orthorhombic Ga2Se3 [Imm2] was studied in r2SCAN+rVV10, where its isochoric heat capacity (50 K) equals 42.5 J/(mol K), its isochoric heat capacity (100 K) equals 80.5 J/(mol K), its isochoric heat capacity (200 K) equals 109.5 J/(mol K), its isochoric heat capacity (298 K) equals 117.5 J/(mol K), its isochoric heat capacity (600 K) equals 123.0 J/(mol K) and its isochoric heat capacity (1000 K) equals 124.0 J/(mol K). In the lab, Ga2Se3 (α, F-43m) shows a heat capacity of 116.3 J/(mol K) (298 K).
Li₂TaNbO₄ [P-6m2] was studied in r2SCAN, where its isochoric heat capacity (50 K) equals 8.8 J/(mol K), its isochoric heat capacity (100 K) equals 40.8 J/(mol K), its isochoric heat capacity (200 K) equals 111.2 J/(mol K), its isochoric heat capacity (298 K) equals 148.8 J/(mol K), its isochoric heat capacity (600 K) equals 184.8 J/(mol K) and its isochoric heat capacity (1000 K) equals 193.6 J/(mol K).
Within r2SCAN, BaCaF₂ [R-3m] is found to have an isochoric heat capacity (50 K) of 30.0 J/(mol K), an isochoric heat capacity (100 K) of 62.4 J/(mol K), an isochoric heat capacity (200 K) of 86.8 J/(mol K), an isochoric heat capacity (298 K) of 93.6 J/(mol K), an isochoric heat capacity (600 K) of 98.0 J/(mol K) and an isochoric heat capacity (1000 K) of 99.2 J/(mol K).
Within r2SCAN+rVV10, Al5Sb3Te3 [Pmm2] is found to have an isochoric heat capacity (50 K) of 96 J/(mol K), an isochoric heat capacity (100 K) of 161 J/(mol K), an isochoric heat capacity (200 K) of 229 J/(mol K), an isochoric heat capacity (298 K) of 251 J/(mol K), an isochoric heat capacity (600 K) of 268 J/(mol K) and an isochoric heat capacity (1000 K) of 272 J/(mol K).
CsTlY2S4 [P-6m2] was studied in r2SCAN+rVV10, where its isochoric heat capacity (50 K) equals 69.6 J/(mol K), its isochoric heat capacity (100 K) equals 129.6 J/(mol K), its isochoric heat capacity (200 K) equals 175.2 J/(mol K), its isochoric heat capacity (298 K) equals 188.0 J/(mol K), its isochoric heat capacity (600 K) equals 196.8 J/(mol K) and its isochoric heat capacity (1000 K) equals 198.4 J/(mol K).
Within r2SCAN, pyrochlore Pr₂Zr₂O₇ is found to have an isochoric heat capacity (50 K) of 41 J/(mol K), an isochoric heat capacity (100 K) of 100 J/(mol K), an isochoric heat capacity (200 K) of 180 J/(mol K), an isochoric heat capacity (298 K) of 220 J/(mol K), an isochoric heat capacity (600 K) of 258 J/(mol K) and an isochoric heat capacity (1000 K) of 268 J/(mol K).
Within r2SCAN+rVV10, Pb₂Te₃ [C2/c] is found to have an isochoric heat capacity (50 K) of 88.0 J/(mol K), an isochoric heat capacity (100 K) of 112.5 J/(mol K), an isochoric heat capacity (200 K) of 121.5 J/(mol K), an isochoric heat capacity (298 K) of 123.0 J/(mol K), an isochoric heat capacity (600 K) of 124.5 J/(mol K) and an isochoric heat capacity (1000 K) of 124.5 J/(mol K).
Within r2SCAN, Ag₆CrSiO₈ [I4₁/amd] is found to have an isochoric heat capacity (50 K) of 112 J/(mol K), an isochoric heat capacity (100 K) of 192 J/(mol K), an isochoric heat capacity (200 K) of 274 J/(mol K), an isochoric heat capacity (298 K) of 317 J/(mol K), an isochoric heat capacity (600 K) of 370 J/(mol K) and an isochoric heat capacity (1000 K) of 387 J/(mol K).
Within r2SCAN+rVV10, ZnBr₂ [I4₁/acd] is found to have an isochoric heat capacity (50 K) of 35.4 J/(mol K), an isochoric heat capacity (100 K) of 55.8 J/(mol K), an isochoric heat capacity (200 K) of 68.7 J/(mol K), an isochoric heat capacity (298 K) of 72.0 J/(mol K), an isochoric heat capacity (600 K) of 74.1 J/(mol K) and an isochoric heat capacity (1000 K) of 74.7 J/(mol K). As measured, it has a heat capacity of 65.69 J/(mol K) (298 K).
Within r2SCAN, Al₂GeO₄F₂ [Pnma] is found to have an isochoric heat capacity (50 K) of 9.0 J/(mol K), an isochoric heat capacity (100 K) of 42.3 J/(mol K), an isochoric heat capacity (200 K) of 109.8 J/(mol K), an isochoric heat capacity (298 K) of 152.1 J/(mol K), an isochoric heat capacity (600 K) of 200.7 J/(mol K) and an isochoric heat capacity (1000 K) of 215.1 J/(mol K).
Within r2SCAN, Sr₃La(CN₂)₂F₅ [Cm] is found to have an isochoric heat capacity (50 K) of 61 J/(mol K), an isochoric heat capacity (100 K) of 159 J/(mol K), an isochoric heat capacity (200 K) of 258 J/(mol K), an isochoric heat capacity (298 K) of 296 J/(mol K), an isochoric heat capacity (600 K) of 338 J/(mol K) and an isochoric heat capacity (1000 K) of 357 J/(mol K).
Within r2SCAN, CoSi₃P₃ [P2₁] is found to have an isochoric heat capacity (50 K) of 9.8 J/(mol K), an isochoric heat capacity (100 K) of 48.3 J/(mol K), an isochoric heat capacity (200 K) of 112.0 J/(mol K), an isochoric heat capacity (298 K) of 140.7 J/(mol K), an isochoric heat capacity (600 K) of 165.2 J/(mol K) and an isochoric heat capacity (1000 K) of 170.8 J/(mol K).
Within r2SCAN+rVV10, HgTe [F-43m] is found to have an isochoric heat capacity (50 K) of 30.8 J/(mol K), an isochoric heat capacity (100 K) of 43.0 J/(mol K), an isochoric heat capacity (200 K) of 48.0 J/(mol K), an isochoric heat capacity (298 K) of 49.0 J/(mol K), an isochoric heat capacity (600 K) of 49.6 J/(mol K) and an isochoric heat capacity (1000 K) of 49.8 J/(mol K). In the lab, it shows a heat capacity of 53.8 J/(mol K) (300 K).
SrLaON [R3m] was studied in r2SCAN, where its isochoric heat capacity (50 K) equals 21.6 J/(mol K), its isochoric heat capacity (100 K) equals 52.4 J/(mol K), its isochoric heat capacity (200 K) equals 80.0 J/(mol K), its isochoric heat capacity (298 K) equals 89.6 J/(mol K), its isochoric heat capacity (600 K) equals 97.2 J/(mol K) and its isochoric heat capacity (1000 K) equals 98.8 J/(mol K).
Within r2SCAN, MgS₂O₇ [P-1] is found to have an isochoric heat capacity (50 K) of 27 J/(mol K), an isochoric heat capacity (100 K) of 64 J/(mol K), an isochoric heat capacity (200 K) of 120 J/(mol K), an isochoric heat capacity (298 K) of 155 J/(mol K), an isochoric heat capacity (600 K) of 209 J/(mol K) and an isochoric heat capacity (1000 K) of 232 J/(mol K).
Mg4CdSe5 [P3m1] was studied in r2SCAN+rVV10, where its isochoric heat capacity (50 K) equals 79 J/(mol K), its isochoric heat capacity (100 K) equals 150 J/(mol K), its isochoric heat capacity (200 K) equals 212 J/(mol K), its isochoric heat capacity (298 K) equals 231 J/(mol K), its isochoric heat capacity (600 K) equals 245 J/(mol K) and its isochoric heat capacity (1000 K) equals 248 J/(mol K).
Within r2SCAN+U, melilite-type Eu₂MnSi₂O₇ is found to have an isochoric heat capacity (50 K) of 55 J/(mol K), an isochoric heat capacity (100 K) of 110 J/(mol K), an isochoric heat capacity (200 K) of 176 J/(mol K), an isochoric heat capacity (298 K) of 216 J/(mol K), an isochoric heat capacity (600 K) of 269 J/(mol K) and an isochoric heat capacity (1000 K) of 287 J/(mol K).
CsCl-type MgPd [Pm-3m] was studied in r2SCAN, where its isochoric heat capacity (50 K) equals 14.0 J/(mol K), its isochoric heat capacity (100 K) equals 29.6 J/(mol K), its isochoric heat capacity (200 K) equals 42.6 J/(mol K), its isochoric heat capacity (298 K) equals 46.2 J/(mol K), its isochoric heat capacity (600 K) equals 49.0 J/(mol K) and its isochoric heat capacity (1000 K) equals 49.6 J/(mol K).
Within r2SCAN+U, HfV₂O₆ [C2/m] is found to have an isochoric heat capacity (50 K) of 24.3 J/(mol K), an isochoric heat capacity (100 K) of 65.7 J/(mol K), an isochoric heat capacity (200 K) of 128.7 J/(mol K), an isochoric heat capacity (298 K) of 163.8 J/(mol K), an isochoric heat capacity (600 K) of 204.3 J/(mol K) and an isochoric heat capacity (1000 K) of 216.9 J/(mol K).
Within r2SCAN, NaPr(SeO₄)₂ [P-1] is found to have an isochoric heat capacity (50 K) of 54 J/(mol K), an isochoric heat capacity (100 K) of 118 J/(mol K), an isochoric heat capacity (200 K) of 186 J/(mol K), an isochoric heat capacity (298 K) of 223 J/(mol K), an isochoric heat capacity (600 K) of 271 J/(mol K) and an isochoric heat capacity (1000 K) of 288 J/(mol K).
Within r2SCAN, Hf5Si3 [P63/mcm] is found to have an isochoric heat capacity (50 K) of 54.4 J/(mol K), an isochoric heat capacity (100 K) of 115.2 J/(mol K), an isochoric heat capacity (200 K) of 165.6 J/(mol K), an isochoric heat capacity (298 K) of 182.4 J/(mol K), an isochoric heat capacity (600 K) of 195.2 J/(mol K) and an isochoric heat capacity (1000 K) of 197.6 J/(mol K).
Within r2SCAN, SrRuO₄ [I4₁/a] is found to have an isochoric heat capacity (50 K) of 30.6 J/(mol K), an isochoric heat capacity (100 K) of 67.2 J/(mol K), an isochoric heat capacity (200 K) of 101.4 J/(mol K), an isochoric heat capacity (298 K) of 118.2 J/(mol K), an isochoric heat capacity (600 K) of 138.6 J/(mol K) and an isochoric heat capacity (1000 K) of 145.2 J/(mol K).
Within r2SCAN, PdSnF₆ [R-3] is found to have an isochoric heat capacity (50 K) of 39.2 J/(mol K), an isochoric heat capacity (100 K) of 88.8 J/(mol K), an isochoric heat capacity (200 K) of 143.2 J/(mol K), an isochoric heat capacity (298 K) of 168.0 J/(mol K), an isochoric heat capacity (600 K) of 190.4 J/(mol K) and an isochoric heat capacity (1000 K) of 196.0 J/(mol K).
Within r2SCAN, PbS₂ [I4/mcm] is found to have an isochoric heat capacity (50 K) of 33.0 J/(mol K), an isochoric heat capacity (100 K) of 52.8 J/(mol K), an isochoric heat capacity (200 K) of 65.4 J/(mol K), an isochoric heat capacity (298 K) of 69.9 J/(mol K), an isochoric heat capacity (600 K) of 73.5 J/(mol K) and an isochoric heat capacity (1000 K) of 74.4 J/(mol K).